We ran r²SCAN on Gd4TiO4Te4 (C2/m) and found that its net moment per formula unit is 0.00 μB.
We ran r²SCAN on A15 Zr3Sn and found that its net moment per formula unit is 1.0 μB.
When CaGd7Al7SiO24 (P1) is calculated with r²SCAN (remark: the magnetic order is undecided), the net moment per formula unit is 7.00 μB.
We ran r²SCAN on KTaB2O6 (Pmn21) and found that its net moment per formula unit is 0.00 μB.